Calculated properties

Crystal  Symmetry  Case  Theory  Phonon thermal conductivity in the a direction inside one 100 nm grain [W/m·K]  κL along b in a single 100 nm grain [W/m·K]  κL along c in a single 100 nm grain [W/m·K]
MnAlSi  I4mm  300 K  r²SCAN  25  25  23
Ba5CaTe6  C2/m  600 K  r²SCAN+rVV10  1.4  1.3  1.4
NaY3SiS7  P63  600 K  r²SCAN  0.95  0.95  1.2
CsNaTiO3  Cmcm  300 K  r²SCAN  2.9  1.4  6.2
Sr2CoSi2O7  P-421m  600 K  r²SCAN+U  1.3  1.3  1.0
Rb2NiF4  I4/mmm  at 300 K  r²SCAN+U  2.6  2.6  1.1
LiAuF4  C2/c  300 K  r²SCAN  1.9  1.1  2.0